DFT results

Formula	Symmetry	Method	Calculated band gap [eV]
Mg2WFe	F-43m	r²SCAN	0.0
RbMgCo2Br8	P-1	r2SCAN+U+rVV10	0.0
MgCdSeTe	R3m	MS-B86bl	1.4
TiRhIrIn	F-43m	HSE06	0.0